First-principles data

[GGA-PBEsol] ilmenite-type ZnSnO₃ in R-3, no. 148: unit-cell volume (hexagonal axes, 30 atoms) = 343.6 Å³
[r²SCAN] Ho-In compound Ho₂In₃ in P4/m, no. 83: volume of the conventional unit cell = 254.4 Å³, number of atoms in the cell = 10
[LDA] Mg-Au-In compound Mg₂AuIn in P4/mmm, no. 123: cell volume V (Z = 1) = 74.27 Å³, volume per atom = 18.57 Å³
[GGA-PBEsol] BiTeF in P6₃mc, no. 186: cell volume V = 160.5 Å³, number of atoms in the cell = 6
[rev-vdW-DF2] NbPt₂SeS₂Te₃ in Cm, no. 8: cell volume (18 atoms) = 432.9 Å³
[GGA-PBEsol] kesterite Cu₂ZnSnSe₄: unit cell volume (Z = 2) = 362.3 Å³
[HSE06] indium chloride InCl₃ in C2/m, no. 12: conventional cell volume = 501.4 Å³, number of atoms in the cell = 16, volume per atom = 31.34 Å³
[PET-OMAD-S (machine-learned potential)] YInSc₄Al₄N₁₀ in P-1, no. 2: unit cell volume = 210.4 Å³, number of formula units Z = 1, volume per atom = 10.52 Å³
[GGA-PBEsol] Sr3Zn4 in Immm: conventional cell volume = 385.0 Å³, number of formula units Z = 2
[r²SCAN] rubidium zinc thallium antimonide RbZn₄TlSb₄ in I4, no. 79: cell volume = 536.4 Å³, number of formula units Z = 2, volume per atom = 26.82 Å³
[PBE+D3(BJ)] InS in Fm-3m: unit cell volume = 177.0 Å³, number of formula units Z = 4
[r2SCAN+rVV10] rubidium actinium neptunium telluride Rb₄Ac₃NpTe₈ in R-3m, no. 166: cell volume V (hexagonal axes, Z = 3) = 2014 Å³
[MACE-MPA-0 (machine-learned potential)] Li5CuO4 in C2/m: cell volume = 200.7 Å³, number of formula units Z = 2
[PET-OMat-S (machine-learned potential)] Co3Si2Ge in P-3m1: conventional cell volume = 68.41 Å³, number of formula units Z = 1
[LDA] silver indium tin antimonide Ag₄InSn₂Sb in I4/mmm, no. 139: conventional cell volume = 352.1 Å³, number of atoms in the cell = 16, volume per atom = 22.01 Å³
[GGA-PBEsol] lithium ruthenium oxide LiRuO₃ in C2/m, no. 12: conventional cell volume = 201.5 Å³, number of formula units Z = 4
[SevenNet-0 (machine-learned potential)] SnSiO₄ in P-42₁m, no. 113: volume of the unit cell = 122.1 Å³, number of atoms in the cell = 12, volume per atom = 10.17 Å³
[PET-MAD-S 1.6 (machine-learned potential)] Ga₃PSb₂ in P3m1, no. 156: volume of the unit cell = 155.7 Å³, number of formula units Z = 1
[r²SCAN] Lu-Fe-Ga compound Lu₂Fe₂Ga₁₁ in P4/mmm, no. 123: conventional cell volume (15 atoms) = 250.1 Å³
[r²SCAN] CaHfN2 in R-3m: unit cell volume (hexagonal axes) = 155.6 Å³, number of atoms in the cell = 12
[GGA-PBEsol] barium tantalum iridium selenide Ba₂TaIrSe₆ in P-3m1, no. 164: unit-cell volume (Z = 1) = 252.6 Å³
[r²SCAN] Sc-Zn-In compound Sc₆ZnIn in P4/mmm, no. 123: unit cell volume (8 atoms) = 177.4 Å³
[r2SCAN+rVV10] Co₃AsP in P1, no. 1: unit cell volume (15 atoms) = 181.3 Å³
[r²SCAN] BaSrTaNbO₆ in F-43m, no. 216: conventional cell volume = 538.6 Å³, number of formula units Z = 4, volume per atom = 13.47 Å³